r2SCAN+rVV10 run on lanthanum oxytelluride in I4/mmm finished: mass density = 6.57 g/cm³, energy relative to competing phases = -220 meV per atom, cohesive energy = 6.67 eV atom⁻¹